1. PtK2I4Br2 [I4/mmm]: r2SCAN+rVV10 total magnetic moment per atom 0.00 μB per atom
2. Ca15CoS16 [I4/mmm]: r²SCAN total magnetic moment per atom 0.09 μB per atom
3. Sr2MgUO6 [P21/c]: r²SCAN calculated minimum direct band gap 2.39 eV
4. Ni2PaB2 [C2/c]: r²SCAN V/N 12.0 Å³ per atom